| compound | space group | theory | result |
|---|---|---|---|
| Cu2CdHfSe2Te2 | Fmm2 | r²SCAN | cell volume V (32 atoms) 866.4 Å³ |
| Ag3Sb | Pmmn | r²SCAN | conventional cell volume (8 atoms) 155.7 Å³ |
| NSe2 | Im-3 | HSE06+D3(BJ) | unit cell volume 788.3 Å³; number of atoms in the cell 36 |
| AuCoO2 | P63/mmc | HSE | unit cell volume (8 atoms) 87.30 Å³ |
| Ba3Au | R-3m | DFT-LDA | unit cell volume (hexagonal axes) 526.6 Å³; number of formula units Z 3 |
| VFe3Al2 | P-3m1 | r²SCAN | unit cell volume (6 atoms) 72.66 Å³; volume per atom 12.11 Å³ |
| Ga4As2BiP | I-4 | r²SCAN | unit cell volume (Z = 2) 385.2 Å³ |
| WCoPtNi | Pmmm | PET-OMat-S (machine-learned potential) | volume of the conventional unit cell 52.44 Å³; number of formula units Z 1 |
| ZrNiGe | P-62m | r²SCAN | volume of the unit cell 140.1 Å³; number of formula units Z 3 |
| CaZn2 | P63/mmc | PET-OMat-S (machine-learned potential) | unit cell volume 244.5 Å³; number of formula units Z 4; volume per atom 20.37 Å³ |
| ZrNiCu2 | Pnma | r²SCAN | unit cell volume 222.9 Å³; number of atoms in the cell 16 |
| Sn4S5SeTe2 | Cm | PET-OMAD-S (machine-learned potential) | cell volume V 612.5 Å³; number of formula units Z 2 |